Calculated properties

YZnGa2Al4 (P4/mmm) was studied in MACE-MPA-0 (machine-learned potential), where its conventional cell volume (Z = 1) equals 149.0 Å³.
BaRhCoSn2 (P4/nmm) was studied in r2SCAN+rVV10, where its unit-cell volume (10 atoms) equals 220.2 Å³.
GdGa3O6 (R3) was studied in r2SCAN meta-GGA, where its unit cell volume (hexagonal axes, 30 atoms) equals 321.4 Å³ and its volume per atom equals 10.71 Å³.
Nb2Pb (I4/mmm, No. 139) was studied in r2SCAN+SOC, where its volume of the unit cell (Z = 2) equals 118.9 Å³ and its volume per atom equals 19.81 Å³.
Within r2SCAN meta-GGA, YZrO3 (C2) is found to have a conventional cell volume (80 atoms) of 1106 Å³.
Within DFT (PBE), LiSc4Sn3 (P-6c2) is found to have a cell volume V (16 atoms) of 367.8 Å³.
LiRuCuSi (P4_2/mmc, No. 131) was studied in r2SCAN meta-GGA, where its unit-cell volume equals 92.64 Å³ and its number of atoms in the cell equals 8.
Within r2SCAN+rVV10, ordered GeTe0.5Se0.5 (R-3m, No. 166) is found to have a volume of the unit cell (hexagonal axes, 12 atoms) of 288.1 Å³.
Within r2SCAN meta-GGA, Ca11Pt4In9 (Cmmm, No. 65) is found to have a unit cell volume of 1232 Å³ and a number of atoms in the cell of 48.
Within rev-vdW-DF2, Li2PdGa (F-43m, No. 216) is found to have a volume of the unit cell (16 atoms) of 224.9 Å³.
HgMg3Te2Se2 (Amm2) was studied in SevenNet-0+D3(BJ) (machine-learned potential), where its unit cell volume (16 atoms) equals 476.8 Å³.
Within r2SCAN+rVV10, ilmenite-type zinc metatitanate (R-3, No. 148) is found to have a conventional cell volume (hexagonal axes, Z = 6) of 306.4 Å³ and a volume per atom of 10.21 Å³.
Within DFT (PBEsol), CoNiAl2 (Pmn21) is found to have a unit cell volume of 99.58 Å³, a number of atoms in the cell of 8 and a volume per atom of 12.45 Å³.
Within EAM (force field), Ag5Pd3Al (Imm2, No. 44) is found to have a unit cell volume (18 atoms) of 288.8 Å³.
Within r2SCAN+rVV10, SrMg5Bi4 (P-3m1, No. 164) is found to have a volume of the conventional unit cell of 296.0 Å³ and a number of atoms in the cell of 10.
LiTe (P-1) was studied in PET-OMat-S (machine-learned potential), where its unit-cell volume (4 atoms) equals 111.7 Å³.
Within r2SCAN meta-GGA, KThPt2 (Pmmn, No. 59) is found to have a conventional cell volume (8 atoms) of 215.6 Å³ and a volume per atom of 26.95 Å³.
Lu2Sc3Ga2N7 (I4mm) was studied in DFT (PBEsol), where its unit cell volume (28 atoms) equals 319.4 Å³.
potassium fluorosilicate (P-3m1, No. 164) was studied in HSE06 hybrid DFT, where its unit-cell volume equals 126.0 Å³, its number of atoms in the cell equals 9 and its volume per atom equals 14.00 Å³.
PdPt2Cl6 (C2/m, No. 12) was studied in r2SCAN+rVV10, where its unit cell volume (Z = 2) equals 401.6 Å³.
Within DFT (PBEsol), B2S3 (Cmc21) is found to have a cell volume of 278.2 Å³ and a number of formula units Z of 4.
Ba2CuZrSe5 (Cmc21) was studied in r2SCAN+rVV10, where its cell volume V (36 atoms) equals 974.2 Å³.
Within DFT (PBEsol), GaAl2Sb3 (Cc) is found to have a unit-cell volume (24 atoms) of 697.9 Å³ and a volume per atom of 29.08 Å³.
YScGaN3 (P3m1, No. 156) was studied in DFT (PBE), where its volume of the conventional unit cell (6 atoms) equals 71.93 Å³.